DFT results

trigonal Sn3La6I2Cl4 (P-3m1) by r2SCAN+rVV10 -> unit cell volume 507.2 Å³, number of formula units Z 1
Ta2WAl9 (Fmmm) by r2SCAN -> unit cell volume (Z = 4) 737.9 Å³
tetragonal Zr2CaBaO6 (P4/mmm) by PET-OMat-S (machine-learned potential) -> unit cell volume 146.6 Å³, number of atoms in the cell 10
tetragonal GaInRb2Te4 (I-42m) by r2SCAN+rVV10 -> unit cell volume 557.0 Å³, number of formula units Z 2
BiNbO4 (P-1) by r2SCAN -> unit cell volume (Z = 4) 330.2 Å³
cubic NiRhMo6 (Pm-3) by vdW-DF-cx -> unit cell volume (Z = 1) 117.7 Å³
triclinic C5H5AgClN5O4 (P-1) by r2SCAN+rVV10 -> unit cell volume 438.5 Å³, number of atoms in the cell 42, volume per atom 10.44 Å³
monoclinic IrRuCa2O6 (C2/m) by r2SCAN -> unit cell volume 224.6 Å³, number of atoms in the cell 20, volume per atom 11.23 Å³
tetragonal ScOF (I4_1md) by r2SCAN -> unit cell volume 166.6 Å³, number of formula units Z 4
tetragonal ZrYGe (P4/nmm) by r2SCAN -> unit cell volume (6 atoms) 139.4 Å³
orthorhombic ReW2TaSe8 (Pmm2) by r2SCAN+D3(BJ) -> unit cell volume 246.1 Å³, number of atoms in the cell 12
trigonal Ga2Ir2YMg (P-3m1) by r2SCAN -> unit cell volume (6 atoms) 105.6 Å³, volume per atom 17.60 Å³
CsCl-type KH (Pm-3m) by PET-OMat-S+D3(BJ) (machine-learned potential) -> unit cell volume (2 atoms) 37.00 Å³, volume per atom 18.50 Å³
monoclinic Al4P3As (Cm) by PET-MAD-S 1.6 (machine-learned potential) -> unit cell volume 337.5 Å³, number of atoms in the cell 16
antiperovskite SnY3C by HSE06 -> unit cell volume 115.8 Å³, number of atoms in the cell 5
HfWN2 (P-6m2) by PBEsol -> unit cell volume 43.08 Å³, number of atoms in the cell 4
monoclinic CuGdS2 (P2_1/c) by r2SCAN -> unit cell volume (Z = 4) 303.0 Å³
NbW3Se6Te2 (P3m1) by rev-vdW-DF2 -> unit cell volume 264.7 Å³, number of atoms in the cell 12
tetragonal In4YLa3 (P4/mmm) by PBEsol -> unit cell volume (Z = 1) 227.6 Å³, volume per atom 28.45 Å³
1T-ZrS2 by r2SCAN+D3(BJ) -> unit cell volume (3 atoms) 68.10 Å³, volume per atom 22.70 Å³
LiAuO2 (C2/m) by r2SCAN+rVV10 -> unit cell volume (8 atoms) 88.16 Å³, volume per atom 11.02 Å³
cubic MgLa3 (Pm-3m) by PET-MAD-S 1.6 (machine-learned potential) -> unit cell volume 131.9 Å³, number of atoms in the cell 4
MgHg2ZnTeS3 (Cm) by r2SCAN -> unit cell volume 409.8 Å³, number of formula units Z 2
ScNi4Si3 (P63/mmc) by r2SCAN -> unit cell volume (16 atoms) 194.7 Å³, volume per atom 12.17 Å³
W4TiC5 (P-6m2) by r2SCAN-L -> unit cell volume 105.8 Å³, number of formula units Z 1
cubic SnHfOs2 (Fm-3m) by r2SCAN -> unit cell volume 267.4 Å³, number of formula units Z 4
orthorhombic Hf2N (Pnnm) by PET-OMat-S (machine-learned potential) (remark: doubtful: it relaxed to a cell whose proportions differ from the given one's by over 8%) -> unit cell volume (Z = 2) 92.95 Å³, volume per atom 15.49 Å³
tetragonal BeIr2Si (P4/mmm) by r2SCAN -> unit cell volume (4 atoms) 47.52 Å³, volume per atom 11.88 Å³
tetragonal BeS (P4_2/mnm) by r2SCAN -> unit cell volume (8 atoms) 120.7 Å³
GdCo2Ge2 (I4/mmm) by PET-OMat-S (machine-learned potential) -> unit cell volume (Z = 2) 161.7 Å³, volume per atom 16.17 Å³
monoclinic WHfO4 (P2/c) by r2SCAN -> unit cell volume 142.6 Å³, number of formula units Z 2, volume per atom 11.88 Å³
trigonal Al2GaSb3 (P3m1) by PBEsol -> unit cell volume 174.5 Å³, number of atoms in the cell 6, volume per atom 29.09 Å³